DFT results

Crystal & Space group & Functional & Hydrogenic donor binding energy [meV] & Donor Bohr radius [Å] & Static relative permittivity ε$_{r}$ screening a point charge \\
\hline
K$_{2}$CuP & Cmcm & r2SCAN & 78.5 & 9.3 & 10.1 \\